Computed values

MoWO$_{5}$ (space group Amm2, orthorhombic); PBEsol; unit-cell volume (14 atoms) 183.5 Å³
Ta5Rh2 (space group I4/mmm); HSE06; unit-cell volume 236.9 Å³; number of atoms in the cell 14
BiAsO4 (space group I41/a); HSE06; unit-cell volume (24 atoms) 302.9 Å³; volume per atom 12.62 Å³
TiCo$_{2}$Al$_{2}$ (space group R3m, rhombohedral); MACE-MPA-0 (machine-learned potential); unit-cell volume (hexagonal axes, 15 atoms) 198.2 Å³
ScTi$_{2}$N$_{2}$ (space group R$\bar{3}$m, rhombohedral); r2SCAN; unit-cell volume (hexagonal axes) 179.7 Å³; number of formula units Z 3
rutile germanium(IV) oxide; rigid-ion Morse (force field); unit-cell volume (Z = 2) 56.42 Å³
NpCo2Si2 (space group I4/mmm); HSE06 (remark: not the ground state); unit-cell volume 145.2 Å³; number of formula units Z 2; volume per atom 14.52 Å³
TiPd$_{2}$Sb (space group P4/mmm, tetragonal); r²SCAN+SOC; unit-cell volume 66.59 Å³; number of atoms in the cell 4